Task: estimate the DFT (PBEsol) result for Sn<sub>3</sub>As<sub>4</sub> (R-3m).
Answer: cell volume V (hexagonal axes, 21 atoms) 492.2 Å³